r2SCAN run on HfNb2N (space group #129) finished: lowest optical phonon frequency at Γ (imaginary shown as negative) = 69.85 cm^-1
HSE06+SOC run on Cu2ZnSiSe4 (space group #121), free holes finished: thermopower S with 1e+18 carriers/cm³ at 900 K = 702 μV K⁻¹, thermopower S with 1e+19 carriers/cm³ at 900 K = 504 μV K⁻¹, thermopower S with 1e+20 carriers/cm³ at 900 K = 314 μV K⁻¹, thermopower S with 1e+21 carriers/cm³ at 900 K = 160 μV K⁻¹
r2SCAN run on K3La2AsS2 (space group #166) finished: enthalpy of formation = -1.6 eV/atom
r2SCAN run on Cr3Mn (space group #123) finished: Im ε_inter at ħω = 0.5 eV = 22, Im ε_inter at ħω = 0.75 eV = 16, Im ε_inter at ħω = 1 eV = 20, Im ε_inter at ħω = 1.25 eV = 20, Im ε_inter at ħω = 1.5 eV = 23, Im ε_inter at ħω = 2 eV = 14
r²SCAN+U run on RbNa2TiF6 (space group Pnnm) finished: calculated direct gap Eg^dir = 2.03 eV
HSE06+SOC run on AgNbS3 (space group #63), conduction-band electrons finished: thermopower S with 1e+18 carriers/cm³ at 900 K = 34 μV K⁻¹, thermopower S with 1e+19 carriers/cm³ at 900 K = -95 μV K⁻¹, thermopower S with 1e+20 carriers/cm³ at 900 K = -188 μV K⁻¹, thermopower S with 1e+21 carriers/cm³ at 900 K = -84 μV K⁻¹
r²SCAN with HSE06 band edges run on Zn2GaO2N (space group Cmc21), Mg on Ga's site, in equilibrium with the phases into which the crystal would decompose finished: formation energy ΔEf with the Fermi level at the center of the bandgap = 2.84 eV
r2SCAN run on Y6AsO12 (space group #148) finished: phonon band centre = 325 cm^-1, Debye temperature from the mean phonon frequency = 623 K, largest phonon band gap = 30 cm^-1, vibrational energy at 0 K = 60.4 meV atom⁻¹, specific isochoric heat capacity cv at T = 298 K = 0.474 kJ/(kg K)
HSE06 run on 2H-WS2 (space group P63/mmc), C on S's site next to Re on W's site (remark: at or just beyond a band edge in HSE06) finished: (+1/0) thermodynamic transition level above the valence band edge = 0.01 eV, (+1/0) thermodynamic transition level below the conduction band edge = 1.50 eV
HSE06 run on ordered Mg0.8Hg0.2S (space group #160), S_i finished: (+2/0) thermodynamic transition level above the valence band edge = 0.31 eV, (+2/0) thermodynamic transition level below the conduction band edge = 1.97 eV
LDA run on CdMnSi (space group #129) finished: DOS within ~0.4 eV of EF = 0.548 states/eV per atom, largest single-site spin moment (m_max) = 1.838 μB
HSE06 run on KLiTlBr3 (space group #11) finished: calculated band gap Eg = 4.4 eV
r²SCAN+rVV10 shifted to the HSE06 gap run on BaAs2S4 (space group #1) finished: calculated absorption threshold measured from the band-gap energy = 0.18 eV, E_onset (direct absorption, α = 10/μm) = 3.32 eV, absorption coefficient at 589 nm from direct transitions = 0.00 per μm, ideal solar cell efficiency for a 0.5 μm thick absorber with direct absorption only = 5.9 %
DD-RSH-CAM, as a correction to r²SCAN+rVV10 run on Ba2AsF(102) surface (space group #14) finished: depth of the valence band maximum below the vacuum level from DD-RSH-CAM = 2.96 eV, surface electron affinity (EA) from the DD-RSH-CAM hybrid functional = 0.67 eV
r2SCAN run on ZnPdScF7 (space group #2) finished: enthalpy of formation = -2.9 eV/atom
r2SCAN run on CoRu3Si4(211) surface (space group #229) finished: workfunction = 4.8 eV
r²SCAN+rVV10 run on OsBr2F2 (space group #65) finished: Néel point = 60 K, magnetic ordering temperature in the mean-field approximation = 147 K, Weiss constant θ = -212 K, magnon bandwidth = 45 meV, spin-wave velocity vsw (maximum) = 25 km s⁻¹, min. magnon speed = 6.3 km s⁻¹
r2SCAN run on Na8CmO6 (space group #2) finished: effective density of states for holes at T = 300 K = 5.6e+20 cm⁻³, energy separation to the next valence band of the same spin = 0.00 eV, absolute energy difference between the majority- and minority-spin VBMs = 0.78 eV
r²SCAN+rVV10 with HSE06 band edges run on arsenene/WSTe vdW heterojunction (remark: this method failed a lab check: barrier for holes) finished: hole barrier from the bottom layer into the top layer = 0.996 eV
r²SCAN+rVV10 with HSE06 band edges run on film of monoclinic XeF3(10-1) on rhombohedral Sb2TeSe2(0001) finished: hole barrier from the film into the substrate = -3.45 eV
r2SCAN run on Fr2RbBiF6 (space group #14) finished: bismuth electric field gradient (Vzz) = 1.18 ×10²¹ V/m², asymmetry parameter η of the Bi EFG tensor = 0.75, absolute value of the nuclear quadrupole coupling constant of bismuth = 12.0 MHz, maximum bismuth nuclear quadrupole resonance (NQR) frequency = 1.91 MHz
r2SCAN run on Sr4Ca3Pd2 (space group #12) finished: G-modulus = 9.8 GPa, Young's modulus = 25.3 GPa, Poisson's coefficient ν = 0.29, density ρ = 3.29 g/cc, bulk modulus = 20.1 GPa, universal elastic anisotropy index = 0.57
r2SCAN run on Ca3CuIrO6 (space group C2/c) finished: conduction-band effective mass = 21.00 m₀
r2SCAN run on Ag4CuCl5 (space group #160) (remark: doubtful: it relaxed to a cell whose proportions differ from the given one's by over 8%) finished: harmonic mean of the directional hole effective masses = 1.544 m₀